DFT-r2SCAN gives Hf2Zn3Al (space group P63/mmc, hexagonal) a mean Bader charge (Hf) of 1.05 e, a mean Bader charge (Zn) of -0.86 e and a mean Bader charge (Al) of 0.47 e. r2SCAN+rVV10 with HSE06 band edges predicts that a P-6m2 NbN(10-10)/P-6m2 InSe(0001) Schottky contact (remark: this method failed a lab check: a barrier's change between two metals on one substrate) has an electron barrier of 0.989 eV and a hole barrier of 0.112 eV. DFT-r2SCAN predicts that ScNi2Sn3 (space group I4/mmm, tetragonal) has a width of hyperbolic range of 0.00 eV and a mean interband ε2 from 800 to 2500 nm of 30. r2SCAN+rVV10 gives BiGa2AlSe6 (space group C2/c, monoclinic) a formation energy of -0.6 eV/atom. DFT-r2SCAN predicts that Ti2MoSi (space group Ama2, orthorhombic) has a density of states within about 0.2 eV of the Fermi level of 1.119 states/eV per atom. DFT-PBE predicts that CaZn2N2 (space group P-3m1) has a formation energy of -0.4 eV/atom. r2SCAN and r2SCAN+rVV10 predicts that Ca(H2PO4)2·H2O (space group P-1, triclinic) has a highest polar longitudinal frequency of 3583 cm-1. DFT-r2SCAN gives ordered Mg0.5Hg0.5S (space group P3m1, trigonal) a largest Pockels coefficient of 7.66 pm/V, a largest n3r of 108 pm/V and a largest n3r over the permittivity along the field of 9.15 pm/V. r2SCAN+U predicts that Ca2MnPuO6 (space group R-3, rhombohedral) has a nearest neighbours (Mn–O) of 1.93 Å, a nearest neighbours (Pu–O) of 2.20 Å and a nearest neighbours (Ca–O) of 2.34 Å. r2SCAN+rVV10 gives Ca2LaScSe4 (space group P2/m) a bulk modulus of 66 GPa. DFT-r2SCAN predicts that BaGaGe (space group P-6m2, hexagonal) has a plasma frequency of 3.84 eV, a rms Fermi velocity of 6.13 ×10⁵ m/s, a resistivity times mean free path of 21.2 ×10⁻¹⁶ Ω m², a lowest plasma frequency of 2.32 eV, a highest plasma frequency of 4.41 eV and a resistivity times mean free path along best axis of 16.5 ×10⁻¹⁶ Ω m². G0W0 from r2SCAN, with spin-orbit coupling where it matters, at 300 K gives ordered Mg0.2Zn0.8Te (space group P3m1, trigonal) a density-of-states mass of the holes by G0W0 of 0.50 mₑ.